Q: What does r2SCAN give for the GaAs(110)/MoSi2 interface?
A: The γ_int is 1.83 J m⁻².

Q: What does r2SCAN give for YCu2 on AlN(10-10)?
A: The γ_int is 1.15 J m⁻².

Task: estimate the r2SCAN result for Re on 3C-SiC(001).
Answer: γ_int 2.23 J m⁻²

Q: What does r2SCAN give for WSi2 on AlGaSb2(001)?
A: The γ_int is 2.20 J m⁻².

Q: What does r2SCAN give for CrP2 on AlN(10-10)?
A: The γ_int is 2.59 J m⁻².

Task: estimate the r2SCAN result for the GaSb(110)/Ho interface.
Answer: γ_int -2.47 J m⁻²

Task: estimate the r2SCAN result for the β-Ga2O3(100)/Rh3Te2 interface.
Answer: γ_int 0.90 J m⁻²

Task: estimate the r2SCAN result for TaSi2 on Si(111), with segregated La.
Answer: γ_int 1.32 J m⁻²

Task: estimate the r2SCAN result for the 4H-SiC(0001)/HfSi2 interface.
Answer: γ_int 1.75 J m⁻²

Q: What does r2SCAN give for LaSn3 on Si(001)?
A: The γ_int is 0.69 J m⁻².

Task: estimate the r2SCAN result for the H-terminated diamond(110)/Nb3Os interface.
Answer: γ_int 1.93 J m⁻²

Task: estimate the r2SCAN result for the BAs(110)/CoAl interface.
Answer: γ_int 1.75 J m⁻²

Q: What does r2SCAN give for TiAl3 on GaN(0001)?
A: The γ_int is -0.94 J m⁻².

Q: What does r2SCAN give for the BeTe(110)/Sc interface?
A: The γ_int is -1.15 J m⁻².

Task: estimate the r2SCAN result for Ti3AlC2 on CdTe(001).
Answer: γ_int -1.00 J m⁻²

Q: What does r2SCAN give for the diamond(001)/NbRh interface?
A: The γ_int is 3.84 J m⁻².